DFT results

NpTe (Fm-3m)
functional: r2SCAN+rVV10
plasma frequency: 2.83 eV
rms Fermi velocity: 3.40 ×10⁵ m/s
resistivity times mean free path: 22.5 ×10⁻¹⁶ Ω m²

FeRbS2O8 (P-3), neutral Fe antisite on the S site (Fe_S), 36-atom host supercell
functional: DFT (r2SCAN)
remark: not the ground state
mean outward shift of the defect site's first shell of neighbours: 0.161 Å
largest shift of a host atom: 0.232 Å